At the r2SCAN level, SrBiF₅ in Pbcm, #57 shows a field gradient Vzz (Sr) of 1.64 ×10²¹ V/m², a field gradient's asymmetry (Sr) of 0.86, a quadrupole coupling size (Sr) of 12.1 MHz, a highest NQR line (Sr) of 1.89 MHz, a field gradient Vzz (Bi) of -46.3 ×10²¹ V/m² and a field gradient's asymmetry (Bi) of 0.43.
According to r2SCAN, Y2Pd2Ge3 in Cmcm has a mean Bader charge (Y) of 1.69 e, a mean Bader charge (Pd) of -0.67 e and a mean Bader charge (Ge) of -0.68 e.